Calculated properties

Crystal & Space group & Case & Functional & Acceptor emission bandwidth at RT [eV] & Defect Huang-Rhys factor S \\
\hline
Li₂InGaTe₂Se₂ & #5 & Sb on the Te site & the study of a defect (r2SCAN+rVV10, along one configuration coordinate) & 0.32 & 10.7 \\